{"formula": "Cu₂K₃O₄", "sg": "Cmcm, no. 63", "xc": "DFT-HSE06", "E_form [eV atom⁻¹]": -1.0}
{"formula": "ArTl2ThN2", "sg": "R-3m", "xc": "r2SCAN+rVV10", "theoretical direct band gap [eV]": 2.16}
{"formula": "TiNbCN", "sg": "I41md", "xc": "DFT-PBEsol", "remark": "without LO-TO splitting", "highest phonon wavenumber at q = 0 (without LO–TO splitting) [cm^-1]": 667}
{"formula": "Li₂N₂Si", "sg": "I4/mmm, no. 139", "case": "on the lattice of Li2CN2", "xc": "DFT-PBE", "reciprocal of the direction-averaged inverse hole effective mass [m₀]": 1.283}
{"formula": "scandium tantalate (ScTaO₄)", "sg": "P-1, no. 2", "case": "(010) surface plane, 5.1 Å film", "xc": "DFT-r2SCAN", "mean distance to the closest neighbouring atom [Å]": 1.938, "film thickness t from the outermost nuclear positions [Å]": 4.016, "shortest nearest-neighbor distance [Å]": 1.903}
{"formula": "NiRu", "sg": "R-3m, no. 166", "xc": "DFT-PBEsol", "length of lattice vector a [Å]": 2.587, "length of lattice vector c [Å]": 12.45, "ρ [g/cc]": 11.02, "mean distance to the closest neighbouring atom [Å]": 2.557}
{"formula": "chloryl fluoride (ClO₂F)", "sg": "P2₁2₁2₁, no. 19", "xc": "r2SCAN+rVV10", "ρ [g/cc]": 2.42, "energy relative to competing phases [meV/atom]": -5, "E_coh per atom [eV atom⁻¹]": 2.29}
{"formula": "rock-salt lead selenide", "case": "+4.5% uniaxial strain along [001]", "xc": "DFT-PBEsol", "remark": "doubtful: the gap is so narrow that the bands may be inverted", "reciprocal of the direction-averaged inverse hole effective mass [m₀]": 0.104, "experiment": "unstrained PbSe (halite, Fm-3m): hole mass 0.34 m_e"}
{"formula": "Zr2CN", "sg": "R3m", "xc": "DFT-PBEsol", "density of electronic states g(E) within roughly 0.2 eV on either side of the Fermi level [states/eV per atom]": 0.390, "avg. Fermi velocity vF [10⁵ m/s]": 4.476, "Drude ħω_p (rms average over x, y and z) [eV]": 3.950, "ab-plane unscreened plasma frequency [eV]": 3.865, "unscreened plasma frequency along c [eV]": 4.114, "direction-averaged resistivity scaling figure of merit (ρ0λ) [10⁻¹⁶ Ω m²]": 15.95}
{"formula": "Mg₂Ni₃O₆Zn", "sg": "Pmmm, no. 47", "xc": "DFT-r2SCAN", "magnetic moment per atom [μ_B/atom]": 0.0}
{"formula": "MoSb₂Ti₃Zr₃", "sg": "P-62m, no. 189", "xc": "DFT-r2SCAN", "remark": "the magnetic order is undecided", "maximum magnetic moment on an individual atom [μ_B]": 0.39, "net magnetization [T]": 0.00, "magnitude of the spin polarization at the Fermi level [%]": 0.0, "energy gain of the FM state over the most stable alternative spin configuration [meV per magnetic atom]": -1.4}
{"formula": "Rb4Na2Zn2O5", "sg": "C2/m", "xc": "an optimally tuned hybrid (PBE-based)", "tuned SR EXX fraction [%]": 26.3, "quadratic spread of the Wannier function used to tune the functional [Å²]": 1.43}
{"formula": "CuMnO₃", "sg": "Im-3, no. 204", "xc": "DFT-r2SCAN", "average volume per atom [Å^3/atom]": 10}
{"formula": "Nd2O2(CN2)", "sg": "P63/mmc", "xc": "DFT-r2SCAN", "average volume per atom [Å^3/atom]": 16}
{"formula": "Br₂CdSb₂", "sg": "P-3m1, no. 164", "xc": "rev-vdW-DF2", "ρ [g/cc]": 5.31, "energy relative to competing phases [meV/atom]": 46}
{"formula": "arsenic pentachloride (AsCl₅)", "sg": "Pmmn, no. 59", "xc": "DFT-r2SCAN", "principal EFG component Vzz at Cl [10²¹ V/m²]": 35.84, "Cl quadrupolar asymmetry parameter ηQ": 0.23, "³⁵Cl NQR frequency [MHz]": 35.72, "³⁵Cl nuclear quadrupole coupling constant [MHz]": 70.81}
{"formula": "Ni₄RhSc", "sg": "F-43m, no. 216", "xc": "DFT-PBEsol", "E_form [eV atom⁻¹]": -0.3}
{"formula": "Bi₂ORa₄", "sg": "I4/mmm, no. 139", "xc": "DFT-HSE06", "theoretical direct band gap [eV]": 1.07, "ρ [g/cc]": 7.79}
{"formula": "HfZr", "sg": "P-6m2, no. 187", "case": "-4.5% biaxial strain in the (0001) plane", "xc": "DFT-r2SCAN", "lowest zone-center optical phonon frequency (negative if imaginary) [cm^-1]": 80.46}
{"formula": "Bi₃Br₇Te", "sg": "P3m1, no. 156", "xc": "HSE06+D3", "theoretical direct band gap [eV]": 3.02, "ρ [g/cc]": 5.87, "energy relative to competing phases [meV/atom]": 17}
{"formula": "BaBi₂HfO₆", "sg": "R3, no. 146", "xc": "r2SCANh", "theoretical direct band gap [eV]": 3.82, "ρ [g/cc]": 8.62, "energy relative to competing phases [meV/atom]": 101}
{"formula": "zinc-blende aluminum antimonide", "case": "+1.8% shear strain between [001] and [110]", "xc": "HSEsol", "theoretical E_gap [eV]": 1.7, "experiment": "unstrained AlSb (F-43m): band gap 1.6 eV (300 K)"}
{"formula": "BiFO₂Pb", "sg": "P4/nmm, no. 129", "xc": "optB86b-vdW", "E_form [eV atom⁻¹]": -1.6}
{"formula": "B₂NiW₂", "sg": "Immm, no. 71", "xc": "DFT-PBEsol", "room-temperature resistivity [μΩ·cm]": 24}
{"formula": "PtAu", "sg": "P4/mmm", "xc": "DFT-PBEsol", "ab-plane electron-phonon resistivity at 300 K [μΩ·cm]": 5.333, "phonon-limited resistivity along the c axis at 300 K [μΩ·cm]": 5.525, "λe-ph": 0.255, "electron MFP at 300 K [nm]": 17.28, "experiment": "Au0.5Pt0.5 (alloy): resistivity 43.5 μΩ cm (quenched single-phase solid solution, approximate maximum near 50% Au)"}
{"formula": "NaTlO2", "sg": "R-3m", "case": "at 3 GPa", "xc": "DFT-PBEsol", "reciprocal of the direction-averaged inverse hole effective mass [m₀]": 1.073}
{"formula": "SnTeZr", "sg": "P4/nmm, no. 129", "xc": "r2SCAN+rVV10", "theoretical E_gap [eV]": 0.0}
{"formula": "Ba2FeNbO6", "sg": "P4/mmm", "xc": "DFT-HSE06", "theoretical E_gap [eV]": 1.6}
{"formula": "Cs₂F₅NW", "sg": "I4mm, no. 107", "xc": "DFT-r2SCAN", "E_form [eV atom⁻¹]": -2.6}
{"formula": "Rb2Ag2Ni(CN)4", "sg": "C2/m", "xc": "DFT-r2SCAN", "theoretical E_gap [eV]": 0.5}
{"formula": "As₂Co₃Mn₅", "sg": "P4₂/mmc, no. 131", "xc": "DFT-r2SCAN", "average volume per atom [Å^3/atom]": 14}
{"formula": "zinc-blende copper iodide", "xc": "r2SCAN+rVV10", "electron Fröhlich coupling constant α": 0.33, "Eb of the large electron polaron [meV]": 6.2, "Fröhlich hole–LO-phonon coupling constant α": 0.68, "Fröhlich polaron binding energy for holes [meV]": 12.9, "static dielectric constant used in the polaron calculation": 6.9, "mean longitudinal optical phonon energy ħω_LO [meV]": 19}